First-principles data

PBEsol with the coupling to phonons gives Pt5InP (P4/mmm) an electronic specific heat coefficient γ of 3.52 mJ/(mol K²). In the lab, WSi2 (hexagonal, P6222) shows a band gap of 0.4 eV (film, resistivity vs temperature). HSE06 gives hexagonal WSi2 (P6222) a computed E_gap of 0.50 eV. PBEsol with the coupling to phonons predicts that the Pt-Cd compound PtCd3 (I4/mmm) has an electronic specific heat coefficient γ of 3.60 mJ/(mol K²). PBEsol predicts that GeSi3 (P-4m2) (-1.6% biaxial strain in the (001) plane) has a single-crystal elastic constant C44 of 71.53 GPa, a strain energy of 5.539 meV atom⁻¹, a ⟨σ∥⟩ (tension positive) of -2.748 GPa, a Poisson's ratio (Voigt–Reuss–Hill average) of 0.240, a speed of sound (longitudinal, polycrystalline) of 7.381 km s⁻¹ and a polycrystalline transverse sound velocity of 4.314 km s⁻¹. HSE06 predicts that vanadium monoxide (VO) (Pmmn) has a computed min. direct gap of 3.56 eV. PET-MAD-S 1.6 (machine-learned potential) predicts that beryllium telluride (BeTe) (F-43m) has a volume of 22.6 Å³/atom. PET-OMat-S (machine-learned potential) predicts that the silver gold germanide Ag2AuGe (F-43m) has an E_form of 0.04 eV/atom. r2SCAN gives BiGeSbO6 (P312) an electron Fröhlich coupling constant α of 1.90, a Fröhlich polaron binding energy for electrons of 110.5 meV, a Fröhlich polaron coupling constant αh of valence-band holes of 2.29, a Fröhlich polaron binding energy for holes of 134.3 meV, an average energy of the polar LO modes of 57 meV and a high-frequency relative permittivity used in polaron modelling of 4.63. r²SCAN+rVV10 predicts that uranyl metaborate (UB2O6) (C2) has a magnetic moment of 0.00 μB per atom. r2SCAN gives Li3NiNCl (Pmm2) a volume of 14.1 Å³/atom. PBEsol predicts that BGaP2 (P-4m2) (remark: doubtful: the gap is so narrow that the bands may be inverted) has an orientationally averaged effective hole mass (harmonic average) of 0.238 m_0. r²SCAN+U predicts that LiMnPO5 (C2) has a volume of 10.7 Å³/atom. HSE06 gives RbBaBiHfO6 (F-43m) a computed min. direct gap of 2.87 eV. r²SCAN with spin-orbit coupling gives Li2LuSbS4 (C2) a VBM k-linear spin-splitting strength (r2SCAN+SOC) of 1.59 eV Å and a valley splitting at the valence band maximum (r2SCAN) of 0.000 meV. r²SCANh predicts that PbCdP2Se6 (P2_1) has a volume of 26.8 Å³/atom. PBE predicts that the (10-10) face of gallium vanadium carbide GaVC2 (P6_3mc) (5.7 Å thick film) has a mean NN distance of 1.899 Å, a geometric slab thickness excluding atomic radii of 4.887 Å and a shortest interatomic distance of 1.807 Å.